Calculated properties

Ce2RbCl6 (space group #15) by r2SCAN+U → volume 35 Å³/atom
Ba4KB3N6 (space group #229) by DFT-r2SCAN → field gradient's asymmetry (B) 0.00, quadrupole coupling size (B) 3.49 MHz, highest NQR line (B) 1.74 MHz, field gradient Vzz (N) -1.29 ×10²¹ V/m², field gradient's asymmetry (N) 0.00, quadrupole coupling size (N) 0.637 MHz
AgCu3Ga3 (space group I4mm) by MACE-MPA-0 (machine-learned potential) → energy of formation 0.0 eV/atom
In2Rh4NiFe (space group #123) by r2SCAN+SOC → orbital moments (spins along c, Fe) 0.055 μB, orbital moments (spins along c, Ni) 0.081 μB, orbital moments (spins along c, Rh) 0.028 μB, orbital moments (spins along a, Fe) 0.053 μB, orbital moments (spins along a, Ni) 0.073 μB, orbital moments (spins along a, Rh) 0.026 μB
KRb6O (space group #15) by r2SCAN with the coupling to phonons → Sommerfeld coefficient γ in r2SCAN 12.18 mJ/(mol K²)
C16H14Ag4I5N (space group #7) by r2SCAN+rVV10 → mean electron mass 8.40 m_e
RuCoSrAs2 (space group #119) by DFT-r2SCAN → states at the Fermi level per eV per atom of its element (Sr 4d) 0.39, states at the Fermi level per eV per atom of its element (Co 3d) 0.51, states at the Fermi level per eV per atom of its element (Ru 4d) 0.44, states at the Fermi level per eV per atom of its element (As 4s) 0.016, states at the Fermi level per eV per atom of its element (As 4p) 0.20
Nb2TaTi (space group #123) by DFT-r2SCAN → interband ε2 (0.5 eV) 106, interband ε2 (0.75 eV) 74, interband ε2 (1 eV) 32, interband ε2 (1.25 eV) 21, interband ε2 (1.5 eV) 16, interband ε2 (2 eV) 13
InIr2Mg8 (space group #8) by DFT-r2SCAN → states at Fermi level with spin-orbit coupling 0.36 per eV per atom
Pu2Cl5 (space group #15) by r2SCAN+U → site moments (Pu) 5.15 μB
RhSbTe (space group P213), at 600 K by DFT-r2SCAN → median free path (heat carriers) 36 nm, median speed (heat carriers) 2.4 km/s, median lifetime (heat carriers) 14 ps
PtCa2Ge3 (space group #191) by DFT-r2SCAN → field gradient Vzz (Ge) -5.32 ×10²¹ V/m², quadrupole coupling size (Ge) 25.2 MHz, highest NQR line (Ge) 4.04 MHz
RuRhTe4 (space group #14) by DFT-r2SCAN → field gradient Vzz (Rh) -3.48 ×10²¹ V/m², field gradient's asymmetry (Rh) 0.32, field gradient Vzz (Ru) -5.06 ×10²¹ V/m², field gradient's asymmetry (Ru) 0.23, quadrupole coupling size (Ru) 56.3 MHz, highest NQR line (Ru) 16.7 MHz
SrAg3Ga9 (space group C2/m) by DFT-r2SCAN → unscreened plasma energy of free electrons 5.74 eV, least unscreened plasma energy over polarisations 4.67 eV, lowest plasmon 13.09 eV, plasmonic quality −ε1/ε2 at 633 nm 0.92, sunlight absorbed by an opaque piece 21 %, daylight through a 10 nm film 14 %
Ba3Pd2Ag4 (space group C2/m) by DFT-r2SCAN → volume 28 Å³/atom
ErIrGe (space group Pnma) by DFT-r2SCAN → permittivity at 633 nm (ε1) 6.1, permittivity at 633 nm (ε2) 13